First-principles data

| crystal | space group | case | method | result | measured |
|---|---|---|---|---|---|
| Y₂VO₄(PO₄) | I-4m2 | for T = 600 K | r2SCAN meta-GGA | lattice thermal conductivity along the a axis 4.0 W/m-K; LTC along the b-axis 4.0 W/m-K; κ_L,c 5.7 W/m-K | - |
| Ge-III | - | for T = 600 K | r2SCAN meta-GGA | κ_ph 8.2 W/m-K; phonon thermal conductivity of the isotopically pure crystal 8.3 W/m-K; κ_lat (grain size 100 nm) 3.5 W/m-K; lattice thermal diffusivity (D_lat) 4.2 mm²/s; C_V 1.95 MJ/(m³ K); heat-capacity-weighted anharmonic linewidth-to-frequency ratio in percent 1.3 | - |
| Ca₂PtO₄ | Pbam | for T = 300 K | r2SCAN meta-GGA | κ_ph 17 W/m-K; phonon thermal conductivity of the isotopically pure crystal 17 W/m-K; κ_lat (grain size 100 nm) 10 W/m-K; lattice thermal diffusivity (D_lat) 6.4 mm²/s; C_V 2.58 MJ/(m³ K); heat-capacity-weighted anharmonic linewidth-to-frequency ratio in percent 1.1 | - |
| Li₂HfF₆ | P-31m | for T = 300 K | r2SCAN meta-GGA | lattice thermal conductivity along the a axis 3.1 W/m-K; LTC along the b-axis 3.1 W/m-K; κ_L,c 3.8 W/m-K | - |
| Ag₂CdSiS₄ | I-42m | for T = 300 K | r2SCAN meta-GGA | κ_ph 0.65 W/m-K; phonon thermal conductivity of the isotopically pure crystal 0.65 W/m-K; κ_lat (grain size 100 nm) 0.55 W/m-K; lattice thermal diffusivity (D_lat) 0.39 mm²/s; C_V 1.67 MJ/(m³ K); heat-capacity-weighted anharmonic linewidth-to-frequency ratio in percent 6.2 | - |
| monoclinic HfO2 | P21/c | at 300 K | r2SCAN meta-GGA | lattice thermal conductivity along the a axis 12 W/m-K; LTC along the b-axis 14 W/m-K; κ_L,c 11 W/m-K | thermal conductivity = 1.14 W/(m K) (monoclinic) |
| BaAgScTe₃ | Cmcm | for T = 300 K | r2SCAN+rVV10 | κ_ph 1.3 W/m-K; phonon thermal conductivity of the isotopically pure crystal 1.3 W/m-K; κ_lat (grain size 100 nm) 0.97 W/m-K; lattice thermal diffusivity (D_lat) 0.94 mm²/s; C_V 1.34 MJ/(m³ K); heat-capacity-weighted anharmonic linewidth-to-frequency ratio in percent 3.4 | - |
| MgSnF6 | R-3 | at 300 K | r2SCAN meta-GGA | κ_ph 6.2 W/m-K; phonon thermal conductivity of the isotopically pure crystal 6.2 W/m-K; κ_lat (grain size 100 nm) 4.9 W/m-K; lattice thermal diffusivity (D_lat) 2.4 mm²/s; C_V 2.53 MJ/(m³ K); heat-capacity-weighted anharmonic linewidth-to-frequency ratio in percent 2.3 | - |